{"compound": "SrAg", "space_group": "Pnma", "method": "r²SCAN", "atomic volume [Å³/atom]": 31.6}
{"compound": "Ti2TaC3", "space_group": "Immm", "method": "rMS-RPBEl", "atomic volume [Å³/atom]": 10.5}
{"compound": "AgW13Te4Se22", "space_group": "R3", "method": "r²SCAN+rVV10", "atomic volume [Å³/atom]": 23.1}
{"compound": "Ru2Al9", "space_group": "P2_1/c", "method": "r²SCAN", "atomic volume [Å³/atom]": 16.2}
{"compound": "La3YS4", "space_group": "C2/m", "method": "r²SCAN", "atomic volume [Å³/atom]": 24.4}
{"compound": "FePtNi2", "space_group": "I-4m2", "method": "r²SCAN", "atomic volume [Å³/atom]": 12.3}
{"compound": "Cd2InVAs4", "space_group": "I-4", "system": "+0.75% (001) biaxial strain", "method": "HSE03", "atomic volume [Å³/atom]": 26.6}
{"compound": "Sr3Ca3CoCu2Al3", "space_group": "Cm", "method": "r²SCAN", "atomic volume [Å³/atom]": 31.0}